DFT results

RbKLiBi (P21/m) was studied in hybrid DFT (HSE06), where its volume of the unit cell equals 315.6 Å³ and its number of formula units Z equals 2.
orthorhombic Al2Se2Y5 (No. 64) was studied in DFT (r2SCAN), where its volume of the unit cell (36 atoms) equals 903.2 Å³.
Within DFT (r2SCAN), hexagonal CGa5 (No. 187) is found to have a volume of the unit cell (Z = 1) of 104.9 Å³.
Ca4AlSi3 (Imm2) was studied in DFT (PBEsol), where its volume of the unit cell equals 386.2 Å³, its number of atoms in the cell equals 16 and its volume per atom equals 24.14 Å³.
trigonal K2Li12Te7 (No. 147) was studied in DFT (r2SCAN), where its volume of the unit cell (21 atoms) equals 503.4 Å³.
hexagonal GaTe was studied in PBE+D3, where its volume of the unit cell equals 249.6 Å³ and its number of atoms in the cell equals 8.
monoclinic C4Nb3Sc2 (No. 12) was studied in DFT (r2SCAN), where its volume of the unit cell (18 atoms) equals 232.9 Å³ and its volume per atom equals 12.94 Å³.
hexagonal Pd3Pt (No. 187) was studied in DFT (r2SCAN), where its volume of the unit cell (Z = 1) equals 60.07 Å³.